Computed values

formula & symmetry & method & result \\
\hline
B2 PtAl & Pm-3m & r2SCAN & unit cell volume 28.82 Å³; number of formula units Z 1 \\
Br8 In1 Li2 Pa1 & P2/m & r2SCAN+rVV10 & unit cell volume (Z = 1) 391.2 Å³; volume per atom 32.60 Å³ \\
ordered MgSn$_{0.5}$Ge$_{0.5}$P$_{2}$ & I-4 & r2SCAN+rVV10 & unit cell volume 373.3 Å³; number of atoms in the cell 16; volume per atom 23.33 Å³ \\
GaAlN2 & R-3m & PBEsol & unit cell volume (hexagonal axes, 12 atoms) 106.2 Å³ \\